DFT results

Within r2SCAN+rVV10, rhombohedral Bi2Sb2Te3 (#166) is found to have a mean Bader charge (Bi) of 0.07 e, a mean Bader charge (Sb) of 0.56 e and a mean Bader charge (Te) of -0.42 e.